Computed values

At the r2SCAN+rVV10 level, NbS2Br2 (No. 12) shows a formation energy relative to the convex hull of 0.0 meV atom⁻¹, an E_coh of 4.19 eV per atom and a ρ of 4.33 g/cc.
According to DFT (r2SCAN), Pr2MoTe4O14 (P-1) (remark: 4f levels left out) has a formation energy relative to the convex hull of 0.0 meV atom⁻¹, a ρ of 5.38 g/cc and a formation energy E_f calculated with spin–orbit coupling (SOC) of -1.976 eV per atom.
According to r2SCAN+U, SnMnSr2O6 (No. 123) has a formation energy relative to the convex hull of 62 meV atom⁻¹, a ρ of 6.04 g/cc and a formation energy E_f calculated with spin–orbit coupling (SOC) of -2.497 eV per atom.
At the r2SCAN+rVV10 level, SnMg2SiAs4 (No. 82) shows a formation energy relative to the convex hull of 3 meV atom⁻¹, an E_coh of 3.42 eV per atom, a ρ of 4.07 g/cc and a formation energy E_f calculated with spin–orbit coupling (SOC) of -0.402 eV per atom.